lanthanum sulfofluoride (P4/nmm) was studied in r²SCAN (remark: without LO-TO splitting), where its highest optical phonon frequency at Γ equals 339 cm^-1.